Compound; Symmetry; System; Functional; Remark; Result; lab value
AlIrLu; P-62m; -; SevenNet-l3i5 (machine-learned potential); doubtful: it relaxed to a cell whose proportions differ from the given one's by over 8%; formation energy per atom -1.00 eV atom⁻¹; -
InSb2Te4; -; 2D form; rev-vdW-DF2; doubtful; electronic DOS in a window of about ±0.2 eV centered on the Fermi energy 0.541 states/eV per atom; -
GaTa9CsTe4(001) surface; P4/mmm; -; r2SCAN; -; surface energy γ 0.21 J/m2; -
C8H12N2S4; P2_1/c; -; r2SCAN+rVV10; -; "E_hull 189 meV per atom; E_coh 4.32 eV atom⁻¹; ρ 1.60 g/cm3"; -
Zn4MgS5; I-4m2; -; r2SCAN; -; conduction-band effective mass 0.21 m_0; -
Pt4IrSc5; P4/mmm; -; r2SCAN; -; "average Sc Bader charge 1.68 e; average Ir Bader charge -1.73 e; average Pt Bader charge -1.66 e"; -
RuVAs; Pnma; -; PBEsol; -; "maximum local magnetic moment 1.03 Bohr magnetons; saturation magnetic polarisation Js 0.00 T; modulus of the electron spin polarization P(EF) 0.00 %; E(lowest non-FM order) − E(FM) -30 meV per magnetic atom"; -
CsCl-type VFe; -; -; r2SCAN+SOC; doubtful; "electronic DOS in a window of about ±0.2 eV centered on the Fermi energy 0.865 states/eV per atom; largest single-site spin moment (m_max) 2.469 Bohr magnetons; largest orbital moment magnitude on any atom 0.040 Bohr magnetons"; ordered moment 0.9 μB (for Fe, ordered alloy, sublattice average, slight atomic disorder, neutron diffraction)
diarsenic triselenide; C2/m; -; r2SCAN+rVV10; -; net magnetic moment μ 0.00 μB/atom; -
IrNiSr2O6; P2_1/c; -; r2SCAN+U; -; "conduction-band effective mass at 3° from the a axis 1.9 m_0; electron m* at 3° relative to the a–b plane normal 3.3 m_0"; -
LaV2O9I; Pbcm; hydrogen at an interstitial site (H_i); r2SCAN with HSE06 band edges; further charges may be stable; "N_unpaired (q = +1) 0.00; N_unpaired (q = 0) 1"; -
dipotassium tetrachlorozincate; Pna2_1; -; HSE06; -; "high-frequency dielectric constant 2.49; refractive index n 1.58; refractive index anisotropy (Δn) 0.026; electronic zero-frequency reflectivity R(0) 0.050; electronic polarizability αe 15.2 Å³ per formula unit"; -
Al2CaBaO5; Cm; in the unit cell of SrCaAl2O5; PBEsol; -; median optical transition energy 9.578 eV; -
Sc4Se5; P-1; -; r2SCAN+rVV10; -; formation energy per atom -1.97 eV atom⁻¹; -
ZnRh2Ta; I4/mmm; -; r2SCAN; -; "absorptive part of the interband relative permittivity at 3 eV 22; absorptive part of the interband relative permittivity at 5 eV 13"; -
ZrMg6S8; Fm-3m; 600 K; r2SCAN; -; "cubic anharmonic force as a percentage of the harmonic force at classical thermal displacements 26; percent 4-phonon contribution to τ⁻¹ of heat-carrying phonons 15; percent of lattice heat conduction due to interband phonon tunneling 31"; -